Simulation summary

PBEsol on HSE06 bands + SOC gives cooperite (PtS) (-3% biaxial strain in the (100) plane) a mean mobility of electrons over crystal directions at room temperature of 364.8 cm2/V·s, a mean mobility of electrons parallel to the strained plane at room temperature of 392.5 cm2/V·s and an out-of-plane electron mobility at room temperature under in-plane strain of 309.4 cm2/V·s.
r2SCAN meta-GGA gives InAu3Ca4 [Pmm2, no. 25] a N_3d(EF) of Ca in states/(eV·Ca atom) of 0.47, a N_5d(EF) of Au in states/(eV·Au atom) of 0.041, a N_5s(EF) of In in states/(eV·In atom) of 0.028 and a N_5p(EF) of In in states/(eV·In atom) of 1.03.
vdW-DF gives B1 YN (+1% biaxial strain in the (001) plane) a theoretical energy band gap of 0.3 eV. Measurements on unstrained YN (Fm-3m) find a band gap of 1.5 eV.
r2SCAN meta-GGA gives SnNiLa2N [P21/m, no. 11] an average Bader charge of La of 1.60 e, an average Bader charge of Ni of -0.44 e, an average Bader charge of Sn of -1.09 e and an average Bader charge of N of -1.67 e.